Simulation summary

| Crystal | Space group | Theory | Remark | Magnetic moment [μB/atom] |
|---|---|---|---|---|
| lead manganite (PbMnO3) | P63/mmc, No. 194 | PBE | - | 0.00 |
| Co3GeSi2 | P21, No. 4 | r2SCAN | - | 0.00 |
| ZnGeTeO6 | P312 | r2SCAN | - | 0.00 |
| Cs2NaI | Fm-3m, No. 225 | r²SCAN+rVV10 | - | 0.00 |
| Ti6CuAl | P-6m2, No. 187 | PBE | - | 0.11 |
| LuAgS2 | I41md, No. 109 | HSE06 | - | 0.00 |
| Sn2C3Cl4 | P-3m1, No. 164 | r²SCAN+rVV10 | - | 0.00 |
| Na2GeAs2 | Ibam, No. 72 | r²SCAN+rVV10 | - | 0.00 |
| TmScTeS2 | Pmmn, No. 59 | r2SCAN | 4f moments left out | 0.00 |
| Heusler Ru2MnGa | Fm-3m, No. 225 | r2SCAN | - | 0.00 |
| RbLiBeCl4 | I222, No. 23 | PBE | - | 0.00 |
| cadmium gallium sulfide (CdGa2S4) | P-3m1, No. 164 | r²SCAN+rVV10 | - | 0.00 |